Simulation summary

- Ba2S4Ti (Pnma, orthorhombic), native S interstitial (S_i), in the growth that favours it most: r²SCAN+rVV10 with HSE06 band edges energy of defect formation with the Fermi level at the gap centre 0.44 eV
- CMn4P (I422, tetragonal), on the lattice of Mn4BC: r2SCAN meta-GGA DOS near EF (about ±0.2 eV) 0.795 states/eV per atom, DOS spin polarization near EF 12.82 %, highest spin moment of any atom 0.980 μB
- Ba4NiPt (P2/m): AM05 computed Eg 0.0 eV
- Al3In2P5 (I-4m2, tetragonal), on the lattice of In2Al3As5: r2SCAN meta-GGA ⟨dNN⟩ 2.501 Å, mean distance d_avg of the 4 nearest atoms from the P site 2.532 Å
- AsCa5Ni2 (I4/mcm, tetragonal): r2SCAN meta-GGA Drude plasma energy ħΩ_p 2.26 eV, rms band velocity at the Fermi level 3.76 ×10⁵ m/s, λ × ρ0 37.5 ×10⁻¹⁶ Ω m², minimum plasma frequency 1.16 eV, largest principal value of ωp 2.65 eV, figure of merit ρλ along the optimal transport axis 28.2 ×10⁻¹⁶ Ω m²
- Ag2CdGeSe3Te (Cm, monoclinic), +1.6% biaxial strain in the (010) plane: r2SCAN meta-GGA lowest zone-center optical phonon frequency (negative if imaginary) 28.96 cm⁻¹
- PbBAsS4 (P21): r²SCAN+rVV10 computed lowest direct energy gap with spin–orbit effects 2.02 eV
- F6PdRbRh (Imma, orthorhombic): r2SCAN meta-GGA formation energy -2.0 eV/atom